Simulation summary

[r2SCAN+SOC] Ba2Mg3H10 (C2/m), electrons: maximum PF/τ at 300 K = 6.1 ×10¹⁰ W/(m K² s), maximum PF/τ at 600 K = 13 ×10¹⁰ W/(m K² s), maximum PF/τ at 900 K = 19 ×10¹⁰ W/(m K² s)
[r2SCAN+SOC] half-Heusler NbIrGe (F-43m), conduction-band electrons (remark: The undoped crystal's own electrons and holes change the coefficient by 10 μV/K or more up to 10¹⁸ per cm³ at 900 K, and the second set's often at heavier doping and lower temperature too. Those values hang on the gap, and on giving electrons and holes the same relaxation time. HSE06 gives these bands a gap of 1.27 eV): (S²σ/τ)_max at T = 600 K subject to abs(S) ≥ 100 μV/K = 19 ×10¹⁰ W/(m K² s), (S²σ/τ)_max at T = 900 K subject to abs(S) ≥ 100 μV/K = 41 ×10¹⁰ W/(m K² s)
[HSE06+SOC] N2 O6 Sr1 (Pa-3), conduction-band electrons (remark: The electrons are so heavy that they may hop rather than move in bands, which the calculation assumes): maximum PF/τ at 300 K = 6.8 ×10¹⁰ W/(m K² s), maximum PF/τ at 600 K = 5.4 ×10¹⁰ W/(m K² s), maximum PF/τ at 900 K = 4.8 ×10¹⁰ W/(m K² s)
[r2SCAN+SOC] RbGeCl3 (P21/m), holes: maximum PF/τ at 300 K = 14 ×10¹⁰ W/(m K² s), maximum PF/τ at 600 K = 22 ×10¹⁰ W/(m K² s), maximum PF/τ at 900 K = 24 ×10¹⁰ W/(m K² s)
[HSE06+SOC] Cu1 Ge1 Sc1 (P-62m), valence-band holes: maximum PF/τ at 300 K = 0.51 ×10¹⁰ W/(m K² s), maximum PF/τ at 600 K = 2.1 ×10¹⁰ W/(m K² s), maximum PF/τ at 900 K = 4.8 ×10¹⁰ W/(m K² s)
[HSE06+SOC] BiRuTe (P21/c), holes: maximum PF/τ at 300 K = 11 ×10¹⁰ W/(m K² s), maximum PF/τ at 600 K = 30 ×10¹⁰ W/(m K² s), maximum PF/τ at 900 K = 44 ×10¹⁰ W/(m K² s)
[r2SCAN+SOC] CaCu2O4 (I41/a), holes (remark: The undoped crystal's own electrons and holes change the coefficient by 10 μV/K or more up to 10¹⁸ per cm³ at 600 K and up to 10¹⁹ at 900 K, and the second set's often at heavier doping and lower temperature too. Those values, of which some even have their sign reversed, hang on the gap, and on giving electrons and holes the same relaxation time. r2SCAN usually makes a gap too narrow; The holes are so heavy that they may hop rather than move in bands, which the calculation assumes): maximum PF/τ at 300 K = 17 ×10¹⁰ W/(m K² s), maximum PF/τ at 600 K = 17 ×10¹⁰ W/(m K² s), maximum PF/τ at 900 K = 17 ×10¹⁰ W/(m K² s)
[r2SCAN+SOC] orthorhombic CsPbBr3, valence-band holes: maximum PF/τ at 300 K = 11 ×10¹⁰ W/(m K² s), maximum PF/τ at 600 K = 16 ×10¹⁰ W/(m K² s), maximum PF/τ at 900 K = 18 ×10¹⁰ W/(m K² s)